Calculated properties

Within r2SCAN, Ca2ZnO3 (P-3m1, #164) is found to have a lattice contribution to the thermal conductivity at room temperature, maximized over direction (Boltzmann equation, r2SCAN functional) of 3.57 W/(m·K). Within r2SCAN+rVV10, the (10-1) facet of Ga3SbTe3 (Cm, #8) is found to have a surface energy γ of 0.53 J/m2. C14H16CuN8O10 (P-1, #2) was studied in HSE06, where its theoretical E_g^dir equals 3.87 eV. CaPdF6 (R-3m, #166) was studied in r2SCAN with spin–orbit coupling, where its valence-band spin splitting Δ_v equals 0.00 meV, its α (VB spin splitting) equals 0.00 eV Å, its energy separation of the spin-split conduction bands equals 0.00 meV and its conduction-band spin-splitting coefficient α equals 0.00 eV Å. The (101) facet of BaAl2Si2 (I4/mmm, #139) (top layer a half layer of Ba, then Al) was studied in r2SCAN, where its workfunction equals 2.52 eV. Sr2RhHfO6 (C2/m, #12) was studied in r2SCAN, where its N(E_F) including spin-orbit coupling equals 0.39 per eV per atom. K2CuCl2F2 (Cmce) was studied in r2SCAN+U, where its net magnetic moment μ equals 0.14 μ_B/atom. Within r2SCAN+U, NaNiF3 (Pnma) is found to have a net magnetic moment μ of 0.00 μ_B/atom. When NaNiF3 (phase not stated) is measured, the saturation moment per atom is 0.0118 μB (in a saturating field, 77 K, weak ferromagnetic moment of canted antiferromagnet). Within HSE06, Ba4AuI2Br (P2/m, #10) is found to have a largest unsigned sphere-projected magnetic moment among gold sites of 0.13 Bohr magnetons. Within r2SCAN, Ta2NbB4 (Immm, #71) is found to have an enthalpy of formation of -0.84 eV atom⁻¹. Within TM, ScCuSnS3 (Cmc21, #36) (remark: doubtful: it includes the strain energy of another functional's geometry) is found to have an enthalpy of formation of -1.07 eV atom⁻¹. Zr2Pd on O-terminated diamond(001) was studied in r2SCAN with HSE06 band edges (remark: this method failed its lab check), where its Schottky barrier Φ_n equals 3.08 eV and its Schottky barrier Φ_p equals 2.22 eV. Cs2NaScSb2 (Ibam, #72) was studied in r2SCAN+rVV10, where its EFG V_zz (Sb) equals 8.60 ×10²¹ V/m², its EFG asymmetry parameter η at the Sb site equals 0.15, its modulus of the antimony nuclear quadrupole coupling e²Qq/h equals 113 MHz and its Sb NQR frequency ν_NQR (highest line) equals 33.7 MHz. amorphous Si56Al44 oxynitride with 47% N was studied in r2SCAN with HSE06's shift (remark: a learned potential made the glass), where its theoretical band gap energy by the Tauc method equals 5.108 eV and its index of refraction (n) for 633 nm light equals 1.818. A missing oxygen atom in lithiowodginite (LiTa3O8) (8f (0.15, 0.05, 0.06)) was studied in HSE06 (remark: further charges may be stable), where its ZPL energy for hole capture by the +1 charge state equals 3.90 eV, its E_rel (h⁺ capture at q = +1) equals 1.42 eV, its average phonon energy ⟨ħω⟩ for hole trapping at a defect of charge +1 equals 60 meV, its Huang–Rhys factor S (lower bound, hole capture, q = +1) equals 23.6, its classical energy barrier for hole capture by multiphonon emission at charge +1 equals 1.09 eV and its emission maximum assuming radiative hole capture by a center of charge +1 equals 2.49 eV. orthorhombic NiSi(111)/tetragonal Bi2O2Se(101) was studied in r2SCAN+rVV10, where its shortest nearest-neighbor distance across the interface equals 1.95 Å and its interface dipole barrier equals 1.07 eV.